[RPBE] spinel Al2CdO4 (Fd-3m): cell volume = 621.4 Å³, number of formula units Z = 8
[r2SCAN meta-GGA] Co3La4RuSi4 (P-4m2): cell volume (Z = 1) = 246.2 Å³
[r2SCAN meta-GGA] HfO4Pb (Pmmm): cell volume = 158.6 Å³, number of atoms in the cell = 12
[MS2] HfCoSi (F-43m): cell volume (12 atoms) = 188.8 Å³, volume per atom = 15.73 Å³
[r2SCAN meta-GGA] Li9N8Zn7 (F-43m): cell volume = 909.1 Å³, number of formula units Z = 4, volume per atom = 9.470 Å³
[r2SCAN+rVV10] hcp Li (P63/mmc): cell volume (2 atoms) = 42.00 Å³
[MS-PBEl] Zr2LiAu (P4/mmm): cell volume = 75.38 Å³, number of formula units Z = 1, volume per atom = 18.84 Å³
[optB86b-vdW] Al3F14Na5 (P4/mnc): cell volume (44 atoms) = 514.4 Å³, volume per atom = 11.69 Å³
[DFT (PBE)] CoNiPd2 (Pmm2): cell volume = 53.19 Å³, number of formula units Z = 1
[DFT (PBE)] delafossite AgLuO2 (R-3m): cell volume (hexagonal axes, 12 atoms) = 193.5 Å³
[r2SCAN meta-GGA] N2NbTi (P-3m1): cell volume (8 atoms) = 80.70 Å³
[DFT-LDA] CrN4V2W (P-6m2): cell volume (Z = 1) = 68.79 Å³
[DFT (PBEsol)] AsNb (Fm-3m): cell volume = 141.7 Å³, number of formula units Z = 4, volume per atom = 17.71 Å³
[r2SCAN meta-GGA] As2BaIrRh (I-4m2): cell volume = 214.4 Å³, number of formula units Z = 2
[DFT (PBE)] Bi4GeTe7 (P-3m1): cell volume (12 atoms) = 421.3 Å³
[DFT (PBE)] CaMgO2 (Ama2): cell volume (Z = 8) = 495.6 Å³
[DFT-LDA] 2H-TaS2 (P63/mmc): cell volume (Z = 2) = 107.3 Å³
[r2SCAN+D4] BaFe2Se3 (Pnma): cell volume (Z = 4) = 599.5 Å³, volume per atom = 24.98 Å³
[rMS-RPBEl] As3Be2PSn2 (C2): cell volume = 352.3 Å³, number of formula units Z = 2
[r2SCAN meta-GGA] BaLa2Al2Si2 (Immm): cell volume (Z = 2) = 387.2 Å³
[r2SCAN+U] rutile O2V (P42/mnm): cell volume = 58.98 Å³, number of formula units Z = 2
[r2SCAN meta-GGA] Hf4In4Nb2Pt6SbSn (C2): cell volume = 756.4 Å³, number of formula units Z = 2
[r2SCAN meta-GGA] Ba8In2P (C2/m): cell volume (22 atoms) = 1182 Å³
[r2SCAN meta-GGA] cubic antiperovskite Ca3NSb: cell volume = 113.8 Å³, number of formula units Z = 1
[DFT-LDA] GeIrPdSi (Pm): cell volume (Z = 2) = 117.3 Å³
[r2SCAN meta-GGA] PbGe2Si5 (Pmm2): cell volume = 182.4 Å³, number of atoms in the cell = 8
[r2SCAN+U] AuO6V3 (Cmc21): cell volume (Z = 16) = 1765 Å³, volume per atom = 11.03 Å³
[SCAN+rVV10] K3Nb2O8Y (P-3m1): cell volume = 239.9 Å³, number of atoms in the cell = 14
[r2SCAN meta-GGA] MoO8Sr2W (I-4): cell volume = 353.1 Å³, number of formula units Z = 2
[PBE0] AlF4Li (F-43m): cell volume = 541.9 Å³, number of formula units Z = 4, volume per atom = 22.58 Å³
[DFT (PBEsol)] wurtzite CdS (P63mc): cell volume = 99.35 Å³, number of formula units Z = 2, volume per atom = 24.84 Å³
[PET-MAD-S 1.6 (machine-learned potential)] Ir2Nb3Zr3 (Pmm2): cell volume (Z = 1) = 146.6 Å³, volume per atom = 18.32 Å³